Computed values

formula; symmetry; method; result
MoGeSi; I4mm, tetragonal; DFT-LDA; conventional cell volume (6 atoms) 83.19 Å³
CuGaBr4; I-4, tetragonal; GGA-PBEsol; cell volume (12 atoms) 349.7 Å³
Mg2FeVO6; P4/mmm, tetragonal; MACE-MPA-0 (machine-learned potential); unit-cell volume (10 atoms) 110.3 Å³
AgTe5; Cmcm, orthorhombic; optB86b-vdW; unit-cell volume (24 atoms) 710.6 Å³
RbKCaH4; I4mm, tetragonal; SevenNet-l3i5 (machine-learned potential); "conventional cell volume 291.9 Å³; number of formula units Z 2; volume per atom 20.85 Å³"
CsMnCl3; R3m; GGA-PBEsol; "conventional cell volume (hexagonal axes) 1191 Å³; number of formula units Z 9"
Ba3Mn2ScO9; P63/mmc, hexagonal; r2SCAN+U; "cell volume V 398.4 Å³; number of formula units Z 2; volume per atom 13.28 Å³"
SrP2O6; P-31m, trigonal; r2SCAN meta-GGA; volume of the conventional unit cell (Z = 1) 97.84 Å³
Zr2AgCuSi4; P-4m2, tetragonal; DFT-LDA; unit cell volume (Z = 1) 124.2 Å³
rock-salt CdS; Fm-3m; GGA-PBEsol; "unit-cell volume 157.9 Å³; number of atoms in the cell 8"
Na2YAgBr6; Fm-3m; GGA-PBEsol; "cell volume V 1317 Å³; number of atoms in the cell 40"
RbAgSe; P63/mmc, hexagonal; r2SCAN meta-GGA; conventional cell volume (6 atoms) 178.3 Å³
WPt6Ti5; Cmmm, orthorhombic; r2SCAN meta-GGA; "unit cell volume 365.6 Å³; number of formula units Z 2"
Na3ReO4; I-42m, tetragonal; MACE-MPA-0 (machine-learned potential); unit cell volume (16 atoms) 235.0 Å³
Th2Bi; I4/mmm, tetragonal; r2SCAN+rVV10; "cell volume 379.2 Å³; number of formula units Z 4"
Sc4InN5; R-3m; GGA-PBEsol; "unit cell volume (hexagonal axes) 342.8 Å³; number of formula units Z 3"
HgZn3S3Se; R3m, rhombohedral; GGA-PBEsol; "volume of the unit cell (hexagonal axes) 513.9 Å³; number of formula units Z 3"
Mo2CS2; R-3m, rhombohedral; r2SCAN+rVV10; "cell volume (hexagonal axes) 219.1 Å³; number of formula units Z 3"
Sc4C3; I-43d, cubic; B3LYP; "unit cell volume 383.0 Å³; number of atoms in the cell 28"
GeBiSbTe4; Cm; r2SCAN+rVV10; "volume of the conventional unit cell 908.5 Å³; number of atoms in the cell 28"
Sr2SiO4; I4/mmm, tetragonal; rigid-ion Morse (force field); unit-cell volume (Z = 2) 174.8 Å³
AgCd; R-3m, rhombohedral; PET-OMat-S (machine-learned potential); "unit-cell volume (hexagonal axes, 6 atoms) 117.1 Å³; volume per atom 19.52 Å³"
Cd2MgSeTe2; C2, monoclinic; GGA-PBEsol; "conventional cell volume 324.5 Å³; number of formula units Z 2"
PtInAl; F-43m, cubic; r2SCAN meta-GGA; "unit-cell volume 235.9 Å³; number of formula units Z 4"